Sn7Sb (I-42m) by SCAN+rVV10 => unit cell volume 438.4 Å³, number of atoms in the cell 16
K3Mg3Mn2Zn7P9 (Cm, #8) by r2SCAN => unit cell volume 995.0 Å³, number of formula units Z 2, volume per atom 20.73 Å³
BaPt (P6_3/mmc, #194) by r2SCAN => volume of the unit cell (4 atoms) 122.0 Å³
MoNiAl2 (P4/mmm) by HISS => volume of the unit cell (Z = 1) 53.22 Å³
ScTaAl2 (I4/mmm) by r2SCAN => volume of the conventional unit cell 140.1 Å³, number of atoms in the cell 8, volume per atom 17.51 Å³
YMgCo (C2/m, #12) by r2SCAN => conventional cell volume (Z = 4) 261.6 Å³
Cs2Rb2Na4Se3S (I4mm, #107) by r2SCAN => conventional cell volume (24 atoms) 758.6 Å³
Fe3IrSb8 (P2/m) by r2SCAN => unit cell volume 261.2 Å³, number of formula units Z 1
CrAsTe (Pca2_1, #29) by PBE => volume of the unit cell 260.5 Å³, number of formula units Z 4
Zr2Mo2Si (C2/m, #12) by r2SCAN => cell volume V 884.5 Å³, number of atoms in the cell 50
Al5B2P2N5 (R3m, #160) by HSE06 => cell volume V (hexagonal axes) 459.6 Å³, number of atoms in the cell 42
Hg3PCl3 (P-3m1) by r²SCAN+rVV10 => unit-cell volume (Z = 2) 366.8 Å³